At the DFT (r2SCAN) level, ilmenite-type CaSnO3 shows a thermal pressure at 300 K (a) of 2.8 MPa/K, a thermal pressure at 300 K (b) of 2.8 MPa/K and a thermal pressure at 300 K (c) of 2.6 MPa/K. At the r2SCAN+rVV10 level, ZrSiTe (space group P4/nmm) shows a thermal pressure at 300 K (a) of 2.4 MPa/K, a thermal pressure at 300 K (b) of 2.4 MPa/K and a thermal pressure at 300 K (c) of 1.3 MPa/K.